Calculated properties

## InSiCN in P3m1, trigonal
PET-OMat-S (machine-learned potential) results
B<sub>0</sub>: 157 GPa

## KHCO3 in P21/c
r2SCAN and r2SCAN+rVV10 results
ε(0): 4.7